According to ΔSCF with r²SCAN (spin-purified singlet), the C_B(-1,0) C_B(1,2) C_N(0,1) C_N(1,1) O_N(-1,1) Be_B(-1,1) defect complex in hBN under (+2.5, +2.5)% strain has an E_ZPL of 2.397 eV.